Computed values

Task: estimate the r2SCAN+rVV10 result for rhombohedral RbNdS$_{2}$(10$\bar{1}$4) grown on orthorhombic La$_{4}$O$_{4}$Se$_{3}$(110).
Answer: work of separation 0.738 J/m², minimum atom–atom distance between film and substrate 2.24 Å and interface dipole 0.0750 eV

Q: What does r2SCAN+rVV10 give for rhombohedral CaSnO$_{3}$(10$\bar{1}$4) grown on cubic ZnSe(110)?
A: The work of separation is 1.06 J/m², the minimum atom–atom distance between film and substrate is 1.95 Å and the interface dipole is -0.455 eV.

Task: estimate the r2SCAN+rVV10 result for Pnma TiSi(210) on I4/mmm Ba2HfS4(001) (remark: this method failed a lab check: work of separation).
Answer: work of separation 1.10 J/m²

Task: estimate the r2SCAN+rVV10 result for cubic LiZn(110) grown on cubic Y$_{2}$O$_{3}$(110) (remark: this method failed a lab check: work of separation).
Answer: work of separation 1.20 J/m²

Q: What does r2SCAN+rVV10 give for Pbca HfO2(010) on Pnma BeAl2O4(101)?
A: The work of separation is 2.37 J/m², the minimum atom–atom distance between film and substrate is 1.52 Å and the interface dipole is 1.09 eV.

Task: estimate the r2SCAN+rVV10 result for a Nb(110) coating on baddeleyite-type HfO$_{2}$(001) (remark: this method failed a lab check: a work of adhesion's change between two substrates).
Answer: work of separation 2.32 J/m², work of adhesion (capped at twice the metal surface energy) 2.32 J/m² and angle of contact 94 degrees

Task: estimate the r2SCAN+rVV10 result for cubic Fe(100) grown on tetragonal BaHfN$_{2}$(001) (remark: this method failed a lab check: work of separation).
Answer: work of separation 1.36 J/m²

Task: estimate the r2SCAN+rVV10 result for trigonal ZrTe$_{2}$(0001) grown on tetragonal ZrSiS(001).
Answer: work of separation 0.336 J/m², minimum atom–atom distance between film and substrate 3.59 Å and ΔΦ (ZrTe$_{2}$ relative to ZrSiS) 0.262 eV

Q: What does r2SCAN+rVV10 give for an Ir(111) coating on Li$_{2}$O(111) (remark: this method failed a lab check: a work of adhesion's change between two substrates)?
A: The work of separation is 0.81 J/m², the work of adhesion (capped at twice the metal surface energy) is 0.81 J/m² and the angle of contact is 136 degrees.

Task: estimate the r2SCAN+rVV10 result for Im-3m Cr(111) on P-3m1 HfS2(0001) (remark: this method failed a lab check: work of separation).
Answer: work of separation 1.49 J/m²

Task: estimate the r2SCAN+rVV10 result for cubic ScS(100) grown on cubic Au(100).
Answer: work of separation 1.68 J/m², minimum atom–atom distance between film and substrate 2.74 Å and ΔΦ (ScS relative to Au) -2.49 eV

Task: estimate the r2SCAN+rVV10 result for tetragonal InGaAs$_{2}$(100) [zincblende (110)] grown on trigonal Mg$_{3}$Sb$_{2}$(0001).
Answer: work of separation 0.916 J/m², minimum atom–atom distance between film and substrate 2.55 Å and interface dipole 1.23 eV